Simulation summary

formula  symmetry  theory  remark  result
AlH<sub>2</sub>RuTh  P6<sub>3</sub>/mmc  DFT-r2SCAN  -  net magnetic moment 0.00 μB/formula unit
BaFRhSb  P4/nmm  DFT-r2SCAN  -  total magnetic moment 0.3 μB/formula unit
BiCsSe<sub>2</sub>  R-3m  r2SCAN+rVV10  -  total spin moment 0.00 μB/formula unit
iron orthovanadate  P-42<sub>1</sub>m  r2SCAN+U  -  magnetic moment 0.00 μB/formula unit
Cd<sub>3</sub>La<sub>2</sub>O<sub>12</sub>Sn<sub>3</sub>  P-1  DFT-r2SCAN  -  total spin moment 0.00 μB per formula unit
LiMgInSe3  Cm  r2SCAN+rVV10  -  net magnetic moment 0.00 μB per formula unit
Co<sub>2</sub>FeZr  R-3m  DFT-r2SCAN  -  magnetic moment 4.5 μB/formula unit
Be2SeS  P-42c  DFT-r2SCAN  -  magnetic moment per formula unit 0.00 μB
AgBiIn<sub>14</sub>La<sub>16</sub>O<sub>48</sub>  P1  r2SCANh  -  magnetic moment per formula unit 0.00 μB
N<sub>3</sub>O<sub>8</sub>Ti<sub>7</sub>  C2/m  DFT-r2SCAN  -  net magnetic moment 0.00 μB per formula unit
O<sub>4</sub>TaV  P2<sub>1</sub>/c  LAK  other calculations of this phase find no net moment  net moment per formula unit 2.00 μB
CsAmS2  R-3m  r2SCAN+rVV10  -  total spin moment 6.0 μB per formula unit
CoPd<sub>2</sub>  I4/mmm  WC  -  magnetic moment per formula unit 2.65 μB
Ca<sub>8</sub>Ge<sub>15</sub>O<sub>40</sub>Pt  Pm  r2SCANh  -  total magnetic moment per formula unit 0.00 μB
Na3TiCo2O6  C2/m  LDA+U  another spin order may be lower  total magnetic moment 7.00 μB per formula unit
BeC<sub>4</sub>Sr  R32  DFT-r2SCAN  -  total moment μ<sub>tot</sub> 0.00 μB per formula unit
O<sub>8</sub>ScTa<sub>2</sub>V  P2  DFT-r2SCAN  another spin order may be lower  magnetic moment per formula unit 2.00 μB
Hf<sub>2</sub>SSe<sub>5</sub>V  P3m1  EV93  another spin order may be lower  magnetic moment 1.05 μB/formula unit
Heusler Co<sub>2</sub>MnSi  Fm-3m  RPBE  -  total spin moment per formula unit 5.0 μB
orthorhombic lanthanum vanadium trioxide  -  DFT-r2SCAN  not the ground state  magnetic moment 2.0 μB per formula unit
BiCaLi  Pnma  DFT-HSE06  -  net magnetic moment 0.00 μB/formula unit
Rh4Zn3Al  I4/mmm  DFT-r2SCAN  -  net magnetic moment 0.00 μB/formula unit
CoIn<sub>2</sub>O<sub>6</sub>Ti  R3  DFT-HSE06  another spin order may be lower  M<sub>tot</sub> per f.u. 3.0 μB
LiLuS<sub>2</sub>  R-3m  DFT-HSE06  -  net moment 0.00 μB/formula unit
CuGa<sub>8</sub>Pt<sub>3</sub>  Pm-3m  DFT-r2SCAN  -  net moment per formula unit 0.00 μB
NdPrSb  I4/mmm  rev-vdW-DF2  4f moments left out  net magnetic moment 0.00 μB/formula unit
Hg4B6O11  Cm  r2SCAN+rVV10  -  net moment per formula unit 0.00 μB
cesium hexafluoroniobate(V)  R-3  DFT-r2SCAN  -  total moment μ<sub>tot</sub> 0.00 μB per formula unit
HgLuTl<sub>5</sub>Zr  P4/mmm  DFT-r2SCAN  -  total spin moment per formula unit 0.00 μB
FeMnPdPt  Pmmm  DFT-PBEsol  -  total spin moment 0.00 μB/formula unit
elpasolite F<sub>6</sub>NaRb<sub>2</sub>Sc  -  DFT-PBE  -  magnetic moment 0.00 μB per formula unit
Fe2CoPt3  P2/m  DFT (LDA)  another spin order may be lower  total moment μ<sub>tot</sub> 8.38 μB per formula unit